First-principles data

Crystal  Space group  Theory  Plasma energy [eV]  √⟨v_F²⟩ [×10⁵ m/s]  ρ0 × λ [×10⁻¹⁶ Ω m²]  Minimum unscreened plasma frequency [eV]  Maximum plasma frequency [eV]  Best-axis ρλ [×10⁻¹⁶ Ω m²]
tetragonal Mg2IrAg  P4/mmm, No. 123  DFT-r2SCAN  6.10  9.09  12.4  5.71  6.82  9.87
monoclinic La8Zn2Al  C2/m, No. 12  DFT-r2SCAN  2.26  2.57  26.9  1.97  2.49  22.3
monoclinic Mg7Zn5  C2/m, No. 12  DFT-r2SCAN  6.22  9.74  13.1  5.55  6.62  11.9
rhombohedral Bi6SbO12  R-3, No. 148  DFT-r2SCAN  1.31  1.42  42.7  1.19  1.53  29.5
rhombohedral Ba2Rh3Sn  R-3m, No. 166  DFT-r2SCAN  3.62  4.62  19.3  3.47  3.92  17.4
La2Pt3CuSn4  P-4m2  DFT-r2SCAN  4.67  6.77  15.6  3.85  5.02  13.6
Pt8Sn  I4/mmm  DFT-r2SCAN  5.65  4.39  7.64  5.46  6.02  7.08
tetragonal V2CuSn  P4/mmm, No. 123  DFT-r2SCAN  3.75  4.66  17.2  3.48  4.25  13.5